Compound  Symmetry  Functional  Result
Co2Rh3Ir4  C2/m  r²SCAN  Drude plasma frequency 4.35 eV; square root of the mean-square Fermi velocity 3.10 ×10⁵ m/s; ρ·λ 9.43 ×10⁻¹⁶ Ω m²; minimum plasma frequency 2.79 eV; largest principal value of ωp 5.98 eV; ρλ along the most favorable axis 5.47 ×10⁻¹⁶ Ω m²
Nb4CoRu5  C2/m  r²SCAN  Drude plasma frequency 3.08 eV; square root of the mean-square Fermi velocity 3.68 ×10⁵ m/s; ρ·λ 20.7 ×10⁻¹⁶ Ω m²; minimum plasma frequency 2.65 eV; largest principal value of ωp 3.37 eV; ρλ along the most favorable axis 17.4 ×10⁻¹⁶ Ω m²
Ca4LaTe5  I4/mmm  r²SCAN+rVV10  Drude plasma frequency 2.19 eV; square root of the mean-square Fermi velocity 5.60 ×10⁵ m/s; ρ·λ 59.8 ×10⁻¹⁶ Ω m²; minimum plasma frequency 0.70 eV; largest principal value of ωp 2.64 eV; ρλ along the most favorable axis 42.0 ×10⁻¹⁶ Ω m²
RbGa7  R-3m  r²SCAN  Drude plasma frequency 2.50 eV; square root of the mean-square Fermi velocity 5.06 ×10⁵ m/s; ρ·λ 50.2 ×10⁻¹⁶ Ω m²; minimum plasma frequency 0.82 eV; largest principal value of ωp 3.01 eV; ρλ along the most favorable axis 35.9 ×10⁻¹⁶ Ω m²
Y2InN  R-3m  r²SCAN  Drude plasma frequency 4.14 eV; square root of the mean-square Fermi velocity 5.18 ×10⁵ m/s; ρ·λ 15.5 ×10⁻¹⁶ Ω m²; minimum plasma frequency 2.88 eV; largest principal value of ωp 4.64 eV; ρλ along the most favorable axis 12.7 ×10⁻¹⁶ Ω m²
AuTe2I  Pmma  r²SCAN+rVV10  Drude plasma frequency 0.96 eV; square root of the mean-square Fermi velocity 3.74 ×10⁵ m/s; ρ·λ 229 ×10⁻¹⁶ Ω m²; minimum plasma frequency 0.58 eV; largest principal value of ωp 1.35 eV; ρλ along the most favorable axis 138 ×10⁻¹⁶ Ω m²
La3Ni2PtSn3  P-62m  r²SCAN  Drude plasma frequency 2.00 eV; square root of the mean-square Fermi velocity 3.74 ×10⁵ m/s; ρ·λ 47.1 ×10⁻¹⁶ Ω m²; minimum plasma frequency 1.52 eV; largest principal value of ωp 2.70 eV; ρλ along the most favorable axis 25.0 ×10⁻¹⁶ Ω m²
MgMoNi14  P4/mmm  r²SCAN  Drude plasma frequency 3.04 eV; square root of the mean-square Fermi velocity 2.07 ×10⁵ m/s; ρ·λ 14.9 ×10⁻¹⁶ Ω m²; minimum plasma frequency 2.21 eV; largest principal value of ωp 3.38 eV; ρλ along the most favorable axis 12.8 ×10⁻¹⁶ Ω m²
Ba2CaPdO6  Fm-3m  r²SCAN  Drude plasma frequency 1.34 eV; square root of the mean-square Fermi velocity 1.15 ×10⁵ m/s; ρ·λ 33.7 ×10⁻¹⁶ Ω m²; degree of spin polarization of the current -100 %
SrPt3Si  C2/m  r²SCAN  Drude plasma frequency 3.49 eV; square root of the mean-square Fermi velocity 4.80 ×10⁵ m/s; ρ·λ 20.9 ×10⁻¹⁶ Ω m²; minimum plasma frequency 3.26 eV; largest principal value of ωp 3.64 eV; ρλ along the most favorable axis 19.1 ×10⁻¹⁶ Ω m²
Zr3GeC2  P63/mmc  r²SCAN  Drude plasma frequency 4.58 eV; square root of the mean-square Fermi velocity 6.95 ×10⁵ m/s; ρ·λ 17.0 ×10⁻¹⁶ Ω m²; minimum plasma frequency 4.23 eV; largest principal value of ωp 4.74 eV; ρλ along the most favorable axis 16.1 ×10⁻¹⁶ Ω m²
La3CuAu3  Imm2  r²SCAN  Drude plasma frequency 3.21 eV; square root of the mean-square Fermi velocity 3.51 ×10⁵ m/s; ρ·λ 19.2 ×10⁻¹⁶ Ω m²; minimum plasma frequency 2.69 eV; largest principal value of ωp 3.45 eV; ρλ along the most favorable axis 16.9 ×10⁻¹⁶ Ω m²